{"compound": "Sr2Sc2O5", "space_group": "C2/m", "system": "holes", "method": "HSE06 with spin–orbit coupling", "maximum PF/τ at 300 K [×10¹⁰ W/(m K² s)]": 15, "maximum PF/τ at 600 K [×10¹⁰ W/(m K² s)]": 30, "maximum PF/τ at 900 K [×10¹⁰ W/(m K² s)]": 37}
{"compound": "EuTiO3Cl", "space_group": "C2/m", "method": "r2SCAN", "valence band effective density of states Nv at 300 K [cm^-3]": 4.4e+20, "spacing between the uppermost valence band and the next one of like spin [eV]": 0.00, "ΔE to VB top of opposite spin [eV]": 0.50}
{"compound": "CdGeBi2", "space_group": "I-42d", "method": "r2SCAN+rVV10", "nearest-neighbour Ge–Bi distance [angstrom]": 2.75, "nearest-neighbour Cd–Bi distance [angstrom]": 2.88}
{"compound": "Al2 Au8 Cr1", "space_group": "#12", "method": "r2SCAN", "μ0M [T]": 0.27, "P(EF) [%]": 23}
{"compound": "In1 Ir1 Mg1 Ti1", "space_group": "#99", "method": "r2SCAN", "B0 [GPa]": 97}
{"compound": "amorphous 67.5SiO2-23.2B2O3-9.3La2O3 (mol%)", "method": "r2SCAN+rVV10", "remark": "a learned potential made the glass", "density [g/cm3]": 2.906, "Young modulus [GPa]": 54.634, "mean cationic coordination number ⟨CN⟩": 4.064, "avg. bond length [angstrom]": 1.762, "ΔE_form [eV atom⁻¹]": -2.936}
{"compound": "Mo1 Ta3", "space_group": "#71", "method": "r2SCAN", "ρλ figure of merit along the worst transport axis [×10⁻¹⁶ Ω m²]": 10.9}
{"compound": "Fe1 Mn1 V2", "space_group": "#225", "method": "WC", "remark": "doubtful", "theoretical band-gap energy [eV]": 0.00}